Simulation summary

compound & symmetry & system & theory & result \\
\hline
KFeH₂P₂O₆ & P6₃mc, No. 186 & - & r2SCAN+U & shear modulus 30.7 GPa; Young's modulus 77.8 GPa; Poisson ratio 0.27; density 2.81 g/cm³; hydrostatic bulk modulus 42.2 GPa; universal anisotropy index 3.6 \\
half-Heusler PtTiGe & - & Y substituting for Ti (Y_Ti), 1 in every 8 substituted & B3PW91 & computed widest gap near the Fermi level 1.307 eV; computed gap between filled and empty levels 0.000 eV \\
Pr₅Si₂O₁₇Se₃F & P1̄, No. 2 & - & r2SCAN & distance to the next valence band 0.01 eV \\
BaZrO₃ (barium zirconium oxide) & I4/mcm, No. 140 & interstitial H (Hᵢ) & r2SCAN with HSE06 band edges & transition level above valence band (+1/-1) 3.90 eV; transition level below conduction band (+1/-1) 0.80 eV \\